First-principles data

formula & symmetry & case & functional & remark & result \\
\hline
α-Li3N & - & -1.2% equibiaxial strain in (0001) & DFT-PBEsol & - & theoretical Eg^dir 1.302 eV \\
Ag-Cu compound AgCu3 & P4/mmm & (1 1 0)-oriented surface, film thickness 5.7 Å & EAM (force field) & - & surface energy 1.17 J/m^2 \\
barium tantalum sulfide (Ba3Ta2S8) & P2/m & - & r²SCAN+rVV10 & - & elastic constant C44 16.9 GPa; elastic constant C55 33.0 GPa; elastic constant C66 9.7 GPa; elastic constant C15 5.5 GPa; elastic constant C25 0.3 GPa; elastic constant C35 2.8 GPa \\
Ti3TaN & C2/m & - & DFT-r2SCAN & - & interband imaginary permittivity ε″ at 0.5 eV 99; interband imaginary permittivity ε″ at 0.75 eV 57; interband imaginary permittivity ε″ at 1 eV 40; interband imaginary permittivity ε″ at 1.25 eV 35; interband imaginary permittivity ε″ at 1.5 eV 30; interband imaginary permittivity ε″ at 2 eV 20 \\
Sc-Mg-Mn compound Sc2MgMn & P4/mmm & - & DFT-r2SCAN & - & Sc 3d orbital occupancy per atom 2.0; centroid of the occupied Sc 3d PDOS (EF = 0) -1.20 eV; Mn 3d orbital occupancy per atom 5.5; centroid of the occupied Mn 3d PDOS (EF = 0) -3.16 eV \\
LaPdSiH & Imm2 & nonmagnetic calculation & DFT-r2SCAN & - & formation enthalpy -0.79 eV per atom \\
lutetium sulfide (Lu2S) & P63mc & - & DFT-r2SCAN & - & bulk resistivity × MFP, c direction 27.61 10⁻¹⁶ Ω m² \\
La-Cu-In compound LaCu4In8 & I4/mmm & - & DFT-r2SCAN & - & formation enthalpy -0.14 eV per atom \\
amorphous SiO2/largely crystalline HfO2 with an oxide layer of 75% B and 25% Sm & - & - & DFT-r2SCAN & a learned potential made the glass & gate threshold voltage shift -0.208 V; Δt (thickness added to the stack) 2.359 Å; per-cation energy referenced to the corresponding crystalline oxide -0.002 eV \\
La-Ni-Zn compound La2Ni2Zn & Cmmm & - & DFT-r2SCAN & - & interband imaginary permittivity ε″ at 0.5 eV 81; interband imaginary permittivity ε″ at 0.75 eV 49; interband imaginary permittivity ε″ at 1 eV 38; interband imaginary permittivity ε″ at 1.25 eV 32; interband imaginary permittivity ε″ at 1.5 eV 26; interband imaginary permittivity ε″ at 2 eV 21 \\
(1 0 0) epsilon1-Cu3Ge surface & Pmmn & film thickness 6.2 Å & WC & - & electronic density of states near the Fermi level (within about 0.2 eV) 0.391 states/eV per atom \\
chalcopyrite MgGeP2 & - & Ge antisite on the Mg site (Ge(Mg)) & DD-RSH-CAM & - & (2+/+) defect level above the top of the valence band 1.20 eV; (2+/+) defect level below the bottom of the conduction band 1.03 eV; (+/0) defect level above the top of the valence band 1.45 eV; (+/0) defect level below the bottom of the conduction band 0.78 eV \\
Y3CuSnS7 & P63 & (11-20) surface, ending in Y over Y and 2 S, from the bulk band edges & DFT-HSE06 & - & valence band maximum below the vacuum level 4.79 eV \\
YBS3O12 & C2/c & Cl on O's site, site 8f at 0.15 0.15 0.32 & DFT-HSE06 & - & (+/-) defect level above the top of the valence band 3.50 eV; (+/-) defect level below the bottom of the conduction band 4.06 eV \\
(0 1 0) AgAlSeS surface & Cc & AgSe-terminated, with Al beneath & DFT-r2SCAN & - & Δz of surface Se (positive away from the slab center) 0.45 Å; Δz of surface Ag (positive away from the slab center) -0.58 Å \\
silver nickel aluminum fluoride (AgNiAlF6) & P-31c & temperature: 300 K & r²SCAN+U & - & median group velocity of heat-carrying phonons along the direction of highest thermal conductivity 1.6 km s⁻¹; median lifetime of phonons carrying heat along the best-conducting direction 3.6 ps \\
SrPt2P & P6222 & - & DFT-r2SCAN & - & real part of the dielectric function at 633 nm 4.6; imaginary part of the relative permittivity at 633 nm 19 \\
Sc4SnCSb & Cmcm & - & DFT-r2SCAN & - & total DOS at the Fermi energy calculated with SOC 0.71 per eV per atom \\
Y-Sc-Cu compound Y2ScCu & Pnma & - & DFT-r2SCAN & - & worst-axis resistivity scaling figure of merit ρ0 × λ 91.2 ×10⁻¹⁶ Ω m² \\
PbCrO(BO3) & Pnma & temperature: 600 K & r²SCAN+U & - & cubic anharmonic force as a percentage of the harmonic force at classical thermal displacements 18; percentage of the inverse lifetime of heat-carrying phonons due to four-phonon collisions 11; percentage contribution of tunneling to thermal conductivity 12 \\
Ti-Cu-Au compound TiCu4Au & F-43m & - & DFT-r2SCAN & - & Ti 3d orbital occupancy per atom 2.9; centroid of the occupied Ti 3d PDOS (EF = 0) -2.11 eV; Cu 3d orbital occupancy per atom 9.7; centroid of the occupied Cu 3d PDOS (EF = 0) -3.22 eV; Au 5d orbital occupancy per atom 9.6; centroid of the occupied Au 5d PDOS (EF = 0) -5.19 eV \\
Cr-Sn compound Cr7Sn & Pm-3 & - & DFT-HSE06 & - & electronic density of states near the Fermi level (within about 0.2 eV) 0.683 states/eV per atom \\
m-HfO2 & - & complex of a missing O atom and a Ca-for-Hf substitution (V(O)–Ca(Hf)) & DFT-HSE06 & at or just beyond a band edge in HSE06 & (2-/3-) defect level above the top of the valence band 5.73 eV; (2-/3-) defect level below the bottom of the conduction band -0.05 eV \\
Ti(0001) on a TiAl-terminated Ti3AlC(001) (antiperovskite type) substrate & - & - & r²SCAN+rVV10 & - & interfacial work of separation 3.43 J/m^2; interfacial work of adhesion (bounded above by 2γ of the metal) 3.43 J/m^2; contact angle θ 64.7 deg; interfacial distance 2.07 Å \\
lead copper scandium sulfide (PbCuScS3) & Cmcm & - & DFT-r2SCAN & - & formation enthalpy -1.22 eV per atom \\
strontium zinc arsenide (Sr3ZnAs3) & Cmce & - & r²SCAN+rVV10 & - & Zn 3d orbital occupancy per atom 10; centroid of the occupied Zn 3d PDOS (EF = 0) -6.86 eV; As 4s orbital occupancy per atom 1.8; centroid of the occupied As 4s PDOS (EF = 0) -9.64 eV; As 4p orbital occupancy per atom 4.7; centroid of the occupied As 4p PDOS (EF = 0) -1.21 eV \\
Y6CO5 & C2/m & - & DFT-r2SCAN & - & reflectivity at 450 nm 27 %; reflectivity at 550 nm 80 %; reflectivity at 633 nm 88 %; reflectivity at 650 nm 89 % \\
Y8SnAs3Te4 & R-3m & - & r²SCAN+rVV10 & - & Y 4d orbital occupancy per atom 2.1; Sn 5s orbital occupancy per atom 1.3; centroid of the occupied Sn 5s PDOS (EF = 0) -7.73 eV; Sn 5p orbital occupancy per atom 3.2; centroid of the occupied Sn 5p PDOS (EF = 0) -1.94 eV; As 4s orbital occupancy per atom 1.5 \\
Zr-Cu-Au-In compound ZrCuAuIn & F-43m & - & DFT-r2SCAN & - & bulk modulus 135 GPa \\
LaThSe4Cl4 & C2 & - & optPBE-vdW & - & electronic density of states near the Fermi level (within about 0.4 eV) 0.152 states/eV per atom \\
uranium plutonium oxide (U2Pu3O10) & C2/m & - & r²SCAN+U & - & U-site μ_spin magnitude (incl. SOC) 1.46 μ_B; Pu-site μ_spin magnitude (incl. SOC) 3.61 μ_B; total spin magnetic moment with spin-orbit coupling 15.32 μB per formula unit \\
PbAlIO6 & P312 & - & DFT-r2SCAN & - & phonon cut-off frequency ν_max 769 cm⁻¹; frequency of the uppermost LO branch as q → 0 767 cm⁻¹; phonon band centre 397 cm⁻¹; TD derived from the average phonon frequency 761 K; maximum phonon gap 15 cm⁻¹; ZPE 73.7 meV atom⁻¹ \\